Task: estimate the r²SCAN result for Al<sub>4</sub>NPAs<sub>2</sub> (P-42m, #111).
Answer: cell volume per atom 18.4 A^3/atom

Task: estimate the r2SCAN shifted to the HSE06 gap result for YSbO<sub>4</sub> (P2<sub>1</sub>/c, #14).
Answer: refractive index for 589 nm light polarised at an angle of 26° to the a-axis 1.94, RI at 589 nm (35° from the c axis) 1.98 and refractive index along the b axis at 589 nm 1.99

Task: estimate the r²SCAN result for AlRh<sub>2</sub>Mg<sub>4</sub>Si (P-6m2, #187).
Answer: E<sub>f</sub> -0.54 eV atom⁻¹

Q: What does HSE06 + SOC give for mobile electrons in Al<sub>2</sub>SrSiO<sub>3</sub>N<sub>2</sub> (P2<sub>1</sub>2<sub>1</sub>2<sub>1</sub>, #19)?
A: The Seebeck coefficient S at T = 600 K and doping concentration 1e+18 cm⁻³ is -463 μV K⁻¹, the Seebeck coefficient S at T = 600 K and doping concentration 1e+19 cm⁻³ is -268 μV K⁻¹ and the Seebeck coefficient S at T = 600 K and doping concentration 1e+20 cm⁻³ is -103 μV K⁻¹.